Computed values

crystal	space group	system	theory	remark	result
BaAu2O2	I41/amd	-	r2SCAN+D3(BJ)-ATM	-	cell volume per atom 18.9 Å3/atom
Ba4MnNb3O12	Im-3m	-	r2SCAN	-	theoretical density 6.40 g/cm³; decomposition energy ΔE_d (compound minus competing phases) 21 meV atom⁻¹; cohesive energy 6.30 eV/atom; DOS(E_F) 0.17 per eV per atom
niobyl phosphate (NbO(PO4))	No. 33	-	r2SCAN	-	static k value 28.7
atokite (SnPd3)	-	under biaxial strain of +2% in the (110) plane	vdW-DF3-opt1	-	strain-induced change in total energy 9.923 meV atom⁻¹; direction-averaged in-plane stress σ_ip (positive for tension) 5.200 GPa
In7Pt2Y	No. 139	-	r2SCAN	-	In 5p orbital occupancy per atom 1.9; occupied In 5p band center relative to the Fermi level -3.25 eV
Ta4Ru5Al	P4/mmm	-	rSCAN	-	electronic DOS in a window of about ±0.2 eV centered on the Fermi energy 0.701 states/eV per atom
TiCuLaBaO6	No. 51	-	r2SCAN	-	E_hull 25 meV atom⁻¹; cohesive energy 5.97 eV/atom; theoretical density 6.65 g/cm³
C14H16N10O8S2	No. 2	-	r2SCAN+rVV10	-	electron mass 7° off the [101] direction 2.4 mₑ; electron mass 20° off the [10−1] direction 7.4 mₑ; effective electron mass at 6° to the b* axis 9.3 mₑ
Pb2CdSnTe4	R3m	-	SevenNet-l3i5 (machine-learned potential)	-	lowest ω_opt(Γ) (< 0 if imaginary) 24.44 cm^-1
PbCuSr	No. 194	-	PBEsol	-	lowest ω_opt(Γ) (< 0 if imaginary) 46.92 cm^-1
ZrCrO4	No. 13	-	r2SCAN+U	-	electric field gradient (EFG) V_zz at chromium nuclei -8.49 ×10²¹ V/m²; asymmetry parameter η of the Cr EFG tensor 0.22; Cr NQCC (absolute value) 30.8 MHz; position of the highest-frequency peak in the chromium NQR spectrum 15.5 MHz; electric field gradient (EFG) V_zz at zirconium nuclei -6.94 ×10²¹ V/m²; asymmetry parameter η of the Zr EFG tensor 0.94
C6H2O2Br4	No. 14	-	r2SCAN+rVV10	-	electron effective mass m_e* at 5° from a 0.59 mₑ; m_e* along b 1.3 mₑ; electron effective mass at 5° from the normal to the ab plane 1.7 mₑ
ZrCu2Ba2Se5	No. 12	-	r2SCAN+rVV10	without LO-TO splitting	maximum zone-center phonon frequency (no LO-TO splitting) 219 cm^-1
MgPtAl5	P4/mmm	-	r2SCAN	-	spectral width of the hyperbolic regime 0.00 eV; mean interband ε″ (800–2500 nm) 56
Hf2TeS6	C2/m	-	r2SCAN and r2SCAN+rVV10	-	ε_∞ 8.94; lattice contribution to the static dielectric constant 51.8; optical index n 2.99; linear birefringence 1.187; sub-bandgap reflectance 0.249; electronic polarizability 36.9 Å³ per formula unit
In2Te3	I41md	interstitial Te	HSE06	further charges may be stable	(0/2−) level relative to the valence band maximum 1.61 eV; (0/2−) level's depth below the conduction band minimum 0.30 eV
RuIn3Na4O8	No. 166	-	r2SCAN shifted to the HSE06 gap	-	theoretical E_onset − E_g 0.37 eV; threshold energy for direct absorption of 10 per micrometer 4.65 eV; direct absorption coefficient at 589 nm 0.28 per μm; ideal solar cell efficiency for a 0.5 μm thick absorber with direct absorption only 8.7 %
V3InO9	No. 12	-	r2SCAN+rVV10	-	theoretical density 4.49 g/cm³; cohesive energy 5.71 eV/atom
ScNiPtGa	P-6m2	-	r2SCAN	-	reflectivity for light of wavelength 450 nm 43 %; reflectivity for light of wavelength 550 nm 50 %; reflectivity for light of wavelength 633 nm 55 %; reflectivity for light of wavelength 650 nm 56 %
Nb3SeI3Br4	No. 156	-	r2SCAN+rVV10	-	cell volume per atom 28.3 Å3/atom
CoTlSbCl6	No. 149	-	r2SCAN+U+rVV10	-	E_hull 60 meV atom⁻¹; theoretical density 3.78 g/cm³; ΔH_f (incl. SOC) -0.987 eV/atom
Sr2Ag3In4Sn	P-4m2	-	r2SCAN	metallic, and in good metals electrons carry most of the heat	longitudinal speed of sound 3.24 km s⁻¹; shear sound velocity 1.50 km s⁻¹; mean sound velocity v_m 1.69 km s⁻¹; Debye temperature T_D 170 K; amorphous limit of the lattice thermal conductivity 0.40 W m⁻¹ K⁻¹
Y2SeH4	No. 166	-	PBEsol	-	lowest ω_opt(Γ) (< 0 if imaginary) 114.4 cm^-1
Ti2PuNa3S6	No. 12	-	r2SCAN	-	on-site magnetic moment m_Pu 4.66 μB; on-site magnetic moment m_Ti 0.83 μB
tantalum(IV) selenide (TaSe2)	No. 166	-	r2SCAN+rVV10	-	reflectivity for light of wavelength 450 nm 21 %; reflectivity for light of wavelength 550 nm 35 %; reflectivity for light of wavelength 633 nm 50 %; reflectivity for light of wavelength 650 nm 51 %
Sn3Sc7N2	No. 139	-	r2SCAN	-	bulk resistivity times mean free path along the axis where the product is largest 70.5 ×10⁻¹⁶ Ω m²
Y7Ga3N2	Cmmm	-	r2SCAN	-	mean interband ε″ (800–2500 nm) 20
SnTl3Na3O8	No. 166	-	r2SCAN shifted to the HSE06 gap	-	ordinary refractive index at 589 nm 2.19; c-axis refractive index at 589 nm 2.02
Ga6VTi5	No. 71	-	r2SCAN	-	electric field gradient (EFG) V_zz at vanadium nuclei 2.02 ×10²¹ V/m²; asymmetry parameter η of the V EFG tensor 0.59; V NQCC (absolute value) 2.54 MHz; position of the highest-frequency peak in the vanadium NQR spectrum 0.525 MHz
tungsten digermanide (WGe2)	No. 139	-	r2SCAN	-	cell volume per atom 15.1 Å3/atom
Tl2B2Se7	C2/c	-	r2SCAN+rVV10	-	shear modulus μ 9.0 GPa; modulus of elasticity 24.0 GPa; Poisson's ratio 0.34; theoretical density 5.82 g/cm³; modulus of hydrostatic compression 22.2 GPa; A^U 4.4
Zr2AcLiN4	No. 63	-	r2SCAN	-	Ac 6d orbital occupancy per atom 1.4; band center ε_6d − E_VBM of occupied Ac states -2.49 eV; Ac 5f orbital occupancy per atom 0.5; band center ε_5f − E_VBM of occupied Ac states -1.93 eV; Zr 4d orbital occupancy per atom 2.1; band center ε_4d − E_VBM of occupied Zr states -2.78 eV